Calculated properties

At the r2SCAN meta-GGA level, CaCuSb2 (P4/nmm) shows an unscreened Drude plasma energy of 4.92 eV, a lowest principal unscreened plasma frequency of 2.56 eV, a lowest plasmon frequency of 2.50 eV, a transparency window width above the plasmon energy of 0.00 eV, a LSPR quality factor −ε′/ε″ (λ = 633 nm) of 0.75 and a solar absorptivity of the opaque material of 38 %.